Simulation summary

- Nb4GeC2S (P-6m2, hexagonal): r2SCAN formation energy relative to the convex hull 22 meV atom⁻¹, cohesive energy 6.74 eV/atom, DOS at the Fermi level 0.44 per eV per atom, bare electronic specific heat coefficient γ 8.24 mJ/(mol K²), density 7.38 g/cc
- Sr2Zn2In (C2/c): r2SCAN formation energy relative to the convex hull 5 meV atom⁻¹, cohesive energy 2.15 eV/atom, DOS at the Fermi level 0.43 per eV per atom, bare electronic specific heat coefficient γ 5.05 mJ/(mol K²), density 5.07 g/cc
- MnAg2Au5 (I4/mmm): r2SCAN formation energy relative to the convex hull 10 meV atom⁻¹, cohesive energy 3.41 eV/atom, DOS at the Fermi level 0.31 per eV per atom, bare electronic specific heat coefficient γ 5.92 mJ/(mol K²), density 15.17 g/cc, spin-orbit-corrected formation energy per atom -0.154 eV/atom
- Nb2O3F3 (R-3m, rhombohedral): r2SCAN formation energy relative to the convex hull 0.0 meV atom⁻¹, cohesive energy 6.14 eV/atom, DOS at the Fermi level 0.31 per eV per atom, bare electronic specific heat coefficient γ 5.92 mJ/(mol K²), density 3.87 g/cc
- Hf-Pd-Cu compound HfPd9Cu2 (P4/mmm, tetragonal): r2SCAN formation energy relative to the convex hull 38 meV atom⁻¹, cohesive energy 4.59 eV/atom, DOS at the Fermi level 0.79 per eV per atom, bare electronic specific heat coefficient γ 22.4 mJ/(mol K²), density 11.85 g/cc, spin-orbit-corrected formation energy per atom -0.335 eV/atom
- Ni-Rh-Al compound NiRhAl2 (P4/mmm, tetragonal): r2SCAN formation energy relative to the convex hull 24 meV atom⁻¹, cohesive energy 5.22 eV/atom, DOS at the Fermi level 0.39 per eV per atom, bare electronic specific heat coefficient γ 3.68 mJ/(mol K²), density 7.15 g/cc
- La2Ni3RhGe4 (lanthanum nickel rhodium germanide) (P-4m2, tetragonal): r2SCAN formation energy relative to the convex hull 18 meV atom⁻¹, cohesive energy 5.04 eV/atom, DOS at the Fermi level 0.53 per eV per atom, bare electronic specific heat coefficient γ 12.5 mJ/(mol K²), density 8.08 g/cc
- AgVS2 (silver vanadium sulfide) (C2/m, monoclinic): r2SCAN formation energy relative to the convex hull 15 meV atom⁻¹, cohesive energy 4.17 eV/atom, DOS at the Fermi level 0.12 per eV per atom, bare electronic specific heat coefficient γ 1.16 mJ/(mol K²), density 4.81 g/cc